DFT results

[PET-OMAD-S (machine-learned potential)] PbCaH4 (Pmn21): cell volume V = 149.1 Å³, number of formula units Z = 2
[LDA] In5AlAs4Sb2 (P3m1): unit-cell volume (Z = 1) = 347.4 Å³, volume per atom = 28.95 Å³
[r2SCAN] Mg2PtZn (Cmcm): unit cell volume (Z = 4) = 270.9 Å³
[r2SCAN+rVV10] U2O3Cl4 (C2/m): unit cell volume (Z = 2) = 413.6 Å³